Calculated properties

DFT (r2SCAN) predicts that Pd₃Cu₂B (Cmmm) has a cell volume (12 atoms) of 152.8 Å³ and a volume per atom of 12.73 Å³.

DFT (r2SCAN) gives LuSc₂S₄ (C2/m) a cell volume (Z = 2) of 293.5 Å³.

DFT (r2SCAN) predicts that BaPb₃ZnF₁₀ (I4mm) has a cell volume (Z = 2) of 470.1 Å³.

DFT (r2SCAN) gives In3Ga2As3Sb2 (Imm2) a cell volume of 572.8 Å³ and a number of formula units Z of 2.

r2SCAN+rVV10 predicts that Bi₂GeSe₄ (R3m) has a cell volume (hexagonal axes) of 573.3 Å³ and a number of atoms in the cell of 21.

PET-MAD-S 1.6 (machine-learned potential) predicts that TaNbAsP (Imm2) has a cell volume of 133.2 Å³, a number of formula units Z of 2 and a volume per atom of 16.65 Å³.

PET-OMat-S (machine-learned potential) gives ZrIr₇ (Fm3̄m) a cell volume (Z = 4) of 482.9 Å³.

r2SCAN+rVV10 gives Na₄Ca₂SnAs₄ (Cc) a cell volume of 1147 Å³ and a number of atoms in the cell of 44.

SevenNet-0 (machine-learned potential) gives Au₂B (P6₃/mmc) (remark: doubtful: it relaxed to a cell whose proportions differ from the given one's by over 8%) a cell volume (6 atoms) of 92.59 Å³.

DFT (PBE) gives CaTaO₃ (Pm3̄m) a cell volume (Z = 1) of 65.12 Å³.

DFT (PBEsol) gives Zr₄C₂SbS (P6̄m2) a cell volume of 130.0 Å³ and a number of formula units Z of 1.

DFT (r2SCAN) predicts that ReB2-type RuB₂ has a cell volume (6 atoms) of 53.22 Å³.

PBE+D3(BJ) gives Ga₂TeSe (P3̄m1) a cell volume of 217.9 Å³ and a number of atoms in the cell of 8.

GFN1-xTB (tight binding) gives Ni₈GeSi₇ (Pm) (remark: doubtful: it relaxed to a cell whose proportions differ from the given one's by over 8%) a cell volume of 221.2 Å³, a number of formula units Z of 1 and a volume per atom of 13.83 Å³.

DFT (PBEsol) gives In₅AlAs₂P₄ (P1) a cell volume (Z = 1) of 302.9 Å³ and a volume per atom of 25.24 Å³.

hybrid DFT (HSE06) predicts that MnCo₄Ga₃ (R3̄m) (remark: doubtful) has a cell volume (hexagonal axes, 24 atoms) of 320.4 Å³ and a volume per atom of 13.35 Å³.

r2SCAN+rVV10 predicts that AlB₃N₄ (P6̄m2) has a cell volume of 84.94 Å³ and a number of atoms in the cell of 8.

DFT (PBE) gives In₆Te₂Se₇ (P31m) a cell volume of 477.8 Å³, a number of atoms in the cell of 15 and a volume per atom of 31.85 Å³.

DFT (PBEsol) gives AgSn (I4₁/amd) a cell volume of 167.4 Å³ and a number of formula units Z of 4.

r2SCAN+rVV10 gives Ge₉C₇ (P3m1) a cell volume of 218.7 Å³, a number of atoms in the cell of 16 and a volume per atom of 13.67 Å³.

r2SCAN+U gives K₄CdPu₃O₁₂ (Im3̄m) a cell volume (40 atoms) of 610.0 Å³.

DFT (r2SCAN) gives Ca₃PoO₆ (R3̄) a cell volume (hexagonal axes, 60 atoms) of 894.0 Å³ and a volume per atom of 14.90 Å³.

DFT (r2SCAN) predicts that Ni₂Pd₂Bi₃Sb (P6̄m2) has a cell volume (8 atoms) of 163.4 Å³.

DFT (PBE) predicts that Ruddlesden-Popper Sr2SnO4 (I4/mmm) has a cell volume (Z = 2) of 214.3 Å³.